Calculated properties

compound & space group & system & functional & result \\
\hline
Mg2ZrIn4Sn & I4/mmm & - & DFT (r2SCAN) & shear modulus 24.3 GPa; Young's modulus E 64.6 GPa; Poisson's ratio σ 0.33; calculated density 6.46 g/cm3; bulk modulus 62.5 GPa; universal anisotropy index A^U 0.36 \\
CuMg2AlSe4 (copper magnesium aluminum selenide) & I-42m, No. 121 & copper-site erbium & r2SCAN with HSE06 band edges & number of unpaired non-4f electrons (q = +2) 0.00; number of unpaired non-4f electrons (q = +1) 1; number of unpaired non-4f electrons (q = 0) 0.00 \\